Simulation summary

We ran DFT-r2SCAN on a neutral Se vacancy (V_Se) in monoclinic palladium diselenide (Se-rich) and found that its unrelaxed formation energy is 2.28 eV and its change of net moment is 0.0 μB.